First-principles data

| Compound | Space group | System | Method | Electronic density of states near the Fermi level (within about 0.4 eV) [states/eV per atom] | Near-EF spin polarization [%] | Total spin magnetic moment of the cell [Bohr magnetons] | Largest local magnetic moment (spin contribution) [Bohr magnetons] |
|---|---|---|---|---|---|---|---|
| rhombohedral Pt4Ni3 | R3 | neutral Ni antisite on the Pt site (site 1 of 2), 28 atoms per supercell | DFT (PBEsol) | 1.493 | -39.84 | 13.81 | 0.765 |